{"formula": "Ba4PBiO", "sg": "I4mm, No. 107", "xc": "MACE-MPA-0 (machine-learned potential)", "unit cell volume (14 atoms) [Å³]": 498.0}
{"formula": "Sr-Pd compound SrPd5", "sg": "P6/mmm, No. 191", "xc": "r2SCAN meta-GGA", "unit cell volume [Å³]": 112.0, "number of formula units Z": 1}
{"formula": "CuAl2Cr3S8 (copper aluminum chromium sulfide)", "sg": "R3m, No. 160", "xc": "r2SCAN meta-GGA", "unit cell volume (hexagonal axes, 42 atoms) [Å³]": 735.8, "volume per atom [Å³]": 17.52}
{"formula": "cubic perovskite rubidium magnesium hydride", "xc": "r2SCAN meta-GGA", "unit cell volume [Å³]": 68.80, "number of formula units Z": 1}
{"formula": "Ta7S12 (tantalum sulfide)", "sg": "C2/m, No. 12", "xc": "r2SCAN+rVV10", "unit cell volume [Å³]": 704.1, "number of atoms in the cell": 38}
{"formula": "Ir-In compound Ir2In3", "sg": "P-3m1, No. 164", "xc": "r2SCAN meta-GGA", "unit cell volume [Å³]": 97.17, "number of formula units Z": 1}
{"formula": "VTi3Si4 (vanadium titanium silicide)", "sg": "Pmmm, No. 47", "xc": "PET-OMat-S (machine-learned potential)", "unit cell volume [Å³]": 113.9, "number of atoms in the cell": 8}
{"formula": "Sc6InN7 (scandium indium nitride)", "sg": "R-3m, No. 166", "xc": "DFT (PBE)", "unit cell volume (hexagonal axes, 42 atoms) [Å³]": 491.0}
{"formula": "CePd2Ga2", "sg": "P4/nmm", "xc": "DFT (PBEsol)", "unit cell volume (10 atoms) [Å³]": 184.3, "volume per atom [Å³]": 18.43}
{"formula": "Cs2AgMnCl6 (cesium silver manganese chloride)", "sg": "I4/mmm, No. 139", "xc": "r2SCAN+U", "unit cell volume (Z = 2) [Å³]": 540.8}
{"formula": "Li4MnFe3B4O12", "sg": "P1, No. 1", "xc": "r2SCAN+U", "unit cell volume (Z = 1) [Å³]": 235.2}
{"formula": "Li14Mn2O9 (lithium manganese oxide)", "sg": "P-3, No. 147", "xc": "r2SCAN+rVV10", "unit cell volume [Å³]": 230.1, "number of formula units Z": 1}
{"formula": "In4Sn4BiSb3 (indium tin bismuth antimonide)", "sg": "P3m1, No. 156", "xc": "r2SCAN meta-GGA", "unit cell volume [Å³]": 357.5, "number of formula units Z": 1}
{"formula": "half-Heusler NaMgP", "sg": "F-43m", "xc": "PET-OMat-S (machine-learned potential)", "unit cell volume (Z = 4) [Å³]": 257.7, "volume per atom [Å³]": 21.47}
{"formula": "Ag2BaSiSe2Te2", "sg": "Fmm2, No. 42", "xc": "HSE06 hybrid DFT", "unit cell volume [Å³]": 943.3, "number of formula units Z": 4}
{"formula": "Hf2NbCN2", "sg": "I4mm", "xc": "r2SCAN meta-GGA", "unit cell volume (12 atoms) [Å³]": 139.1}